anhydrite-type sodium perchlorate | r²SCAN+rVV10 | magnetic moment per formula unit: 0.00 μB
VZrS2Se2 in P3m1 | r2SCAN (remark: another spin order may be lower) | magnetic moment: 1.04 μB/formula unit
Rh3Si in Pnma | r2SCAN | total spin moment per formula unit: 0.00 μB
ThAsTe in P4/nmm | r2SCAN | total spin moment: 0.00 μB per formula unit
triclinic Br36HgRb12U5 in No. 2 | r²SCAN+U (remark: the magnetic order is undecided) | total spin moment: 8.00 μB/formula unit
orthorhombic O8TiV3 in No. 44 | PBE (remark: another spin order may be lower) | magnetic moment per formula unit: 3.00 μB
monoclinic Ca2Li4N6Si2Sr in No. 12 | r2SCAN | magnetic moment: 0.00 μB per formula unit
orthorhombic CaNpO8Zr2 in No. 65 | r2SCAN | total magnetic moment: 0.00 μB per formula unit
Al3SbO6 in P21/m | r²SCAN+rVV10 | total magnetization per formula unit: 0.00 μ_B
trigonal As6Si18Tl in No. 162 | r2SCAN | total magnetic moment: 0.00 μB per formula unit
orthorhombic GaK3N4W in No. 52 | PBEsol | total spin moment per formula unit: 0.00 μB
triclinic MoNiO3 in No. 2 | r²SCAN+U (remark: the magnetic order is undecided) | net magnetic moment: 0.00 μB per formula unit
tetragonal BaRh2Sb2 in No. 129 | r²SCAN+rVV10 | magnetic moment: 0.37 μB/formula unit
ZnIn2S4 in P21/m | r²SCAN+rVV10 | magnetic moment: 0.00 μB/formula unit
monoclinic LiNa3NiO6Te in No. 5 | r²SCAN+U | net moment per formula unit: 0.00 μB
rhombohedral diiron trioxide (Fe2O3) in No. 167 | LDA (remark: other calculations of this phase find no net moment) | magnetic moment: 2.00 μB per formula unit
V2Mo2O11 in Pnma | r²SCAN+U | magnetic moment per formula unit: 0.00 μB
rhombohedral Al5RhY3 in No. 166 | r2SCAN | net magnetic moment: 0.00 μB/formula unit
β-molybdenum digermanide | r2SCAN | total magnetic moment: 0.00 μB per formula unit
monoclinic Br6CdNi2 in No. 12 | LDA (remark: another spin order may be lower) | total magnetic moment: 4.00 μB per formula unit
rhombohedral CoF6Rh in No. 148 | BLYP | magnetic moment: 4.0 μB/formula unit
cubic ReTaTe in No. 216 | r2SCAN | net moment per formula unit: 0.00 μB
cubic FeGaMnPt in No. 216 | TM (remark: another spin order may be lower) | magnetic moment: 4.14 μB/formula unit
orthorhombic MgRu6Zr5 in No. 71 | r2SCAN | magnetic moment: 0.00 μB per formula unit